Computed values

Task: estimate the r²SCAN result for Sc₄NiB₁₄ (P4/mnc).
Answer: nearest neighbours (B–B) 1.60 Å, nearest neighbours (Ni–B) 2.08 Å and nearest neighbours (Sc–B) 2.57 Å

Q: What does r²SCAN give for ZrRhSi (P-62m)?
A: The mean interband ε2 from 800 to 2500 nm is 28.